DFT results

We ran HSE06+BSE on orthorhombic CH₄N₂Se (P2₁2₁2) and found that its lowest direct exciton binding energy is 1.631 eV and its lowest optically allowed excitonic transition energy is 3.265 eV.
We ran r2SCAN+rVV10 on amorphous (Al₀.₅₄La₀.₄₆)₂O₃ (remark: a learned potential made the glass) and found that its mass per unit volume is 4.83 g/cm³.
We ran r2SCAN+rVV10 shifted to the HSE06 gap on triclinic C₁₄H₃₂I₄P₂Se₂ (P-1) and found that its index of refraction at 589 nm for light polarized almost perpendicular to the ac-plane is 1.75, its index of refraction at 589 nm along a principal axis tilted 33° from a is 1.81 and its refractive index at 589 nm at 43° to the c axis is 2.71.
We ran r²SCAN on VRuIrAl (F-43m) and found that its Al 3p orbital occupancy per atom is 2.3 and its EF-referenced center of mass of the occupied Al 3p partial DOS is -4.58 eV.
We ran r2SCAN+U+rVV10 on tetragonal HgCoBr₄ (P-42c) and found that its magnitude of the Br quadrupole coupling constant is 207 MHz and its highest NQR transition frequency for Br is 113 MHz.
When NH4GaBP2O8(OH) (P21/c) is calculated with r²SCAN, the Ga 4p orbital occupancy per atom is 0.8, the Ga 4p-band center vs. VBM (occupied states) is -5.02 eV, the B 2p orbital occupancy per atom is 1.1, the B 2p-band center vs. VBM (occupied states) is -6.52 eV, the P 3p orbital occupancy per atom is 1.1 and the P 3p-band center vs. VBM (occupied states) is -5.21 eV.
We ran HSEsol on the (010) surface of MgBe2Se3 (Cc) (5.8 Å film) and found that its calculated bandgap is 3.3 eV.
We ran r²SCAN on rhombohedral MgHfN₂ (R-3m) and found that its wavenumber of the highest-lying longitudinal polar phonon is 675 cm^-1.
We ran PET-OMat-S (machine-learned potential) on orthorhombic V₆WMn (Cmmm) and found that its lowest Γ-point phonon frequency excluding acoustic modes (imaginary reported as negative) is 126.5 cm^-1.
When monoclinic La₂Cu₃Au₂ (C2/m) is calculated with r²SCAN, the small-sphere absorption in water over the 400–700 nm range is 24 μm²/μm³ and the small-sphere absorption in water over the 700–1350 nm range is 4.8 μm²/μm³.
When FeB-type hafnium monoboride(0 0 1) surface is calculated with r²SCAN, the surface energy σ is 2.6 J/m2.
We ran r²SCAN on cubic K₂NaAlH₆ (Fm-3m) (absolute temperature 300 K) and found that its 100 × F_cubic/F_harmonic at classical thermal displacements is 20, its percent 4-phonon contribution to τ⁻¹ of heat-carrying phonons is 17 and its coherence contribution to lattice thermal conductivity in percent is 4.